Calculated properties

Formula & Space group & Case & expt. & Theory & Calculated lowest direct bandgap [eV] \\
\hline
indium(II) sulfide & I4/mmm, #139 & - & InS (β, orthorhombic): smallest direct gap 2.58 eV & hybrid DFT (HSE06) & 1.791 \\
Be$_6$S$_5$O & P31m, #157 & (0001)-plane biaxial strain: +1.6% & - & r2SCAN+D3(BJ) & 4.358 \\
LaYTa$_2$O$_8$ & P2, #3 & - & - & DFT (PBEsol) & 4.123 \\
Li$_2$BiSbSe$_4$ & P2/m, #10 & - & - & DFT (r2SCAN) & 1.101 \\